Computed values

Crystal & Space group & Method & Result \\
\hline
Mo₂Ti₃ & R3̄m, no. 166 & r2SCAN & volume of the conventional unit cell (hexagonal axes, 15 atoms) 243.2 Å³ \\
Ag₂AsSe₃ & P2₁/c, no. 14 & r2SCAN+rVV10 & volume of the conventional unit cell (24 atoms) 574.8 Å³ \\
Sc3LiIn3Si2 & P-62m & PBEsol & volume of the conventional unit cell 169.3 Å³; number of formula units Z 1; volume per atom 18.81 Å³ \\
AcO₆PuY & P3̄1c, no. 163 & r2SCAN+U & volume of the conventional unit cell (Z = 2) 298.8 Å³; volume per atom 16.60 Å³ \\
Ca₁₆O₃₂Si₇V & P1, no. 1 & r2SCAN & volume of the conventional unit cell 693.3 Å³; number of atoms in the cell 56 \\
As₃Ga₆NPSb & Cm, no. 8 & PBE & volume of the conventional unit cell 523.2 Å³; number of atoms in the cell 24; volume per atom 21.80 Å³ \\
CaCuP & P6₃/mmc, no. 194 & HSE06 & volume of the conventional unit cell 111.5 Å³; number of atoms in the cell 6; volume per atom 18.58 Å³ \\
Al₂N₅PZn₂ & P2₁, no. 4 & r2SCAN+rVV10 & volume of the conventional unit cell (Z = 2) 207.2 Å³ \\
PtSi (platinum silicide) & P2₁2₁2₁, no. 19 & r2SCAN & volume of the conventional unit cell (Z = 4) 121.1 Å³ \\
AuCrInTe₃ & Cmcm, no. 63 & r2SCAN+rVV10 & volume of the conventional unit cell (24 atoms) 626.2 Å³ \\
CoFeNi₂ & Pmm2, no. 25 & PET-OMat-S (machine-learned potential) & volume of the conventional unit cell 87.84 Å³; number of formula units Z 2 \\
CrO₃W & P2₁/c, no. 14 & r2SCAN+U & volume of the conventional unit cell 224.4 Å³; number of atoms in the cell 20 \\
Al₂IrRu₃Ti₂ & P4/mmm, no. 123 & LDA & volume of the conventional unit cell 107.5 Å³; number of formula units Z 1 \\
MgZn5S6 & P3m1 & PBEsol & volume of the conventional unit cell (12 atoms) 237.1 Å³ \\
zinc-blende iron mononitride & - & PBEsol & volume of the conventional unit cell (8 atoms) 72.72 Å³ \\
Fe7Co & Im-3m & LDA & volume of the conventional unit cell 167.3 Å³; number of formula units Z 2 \\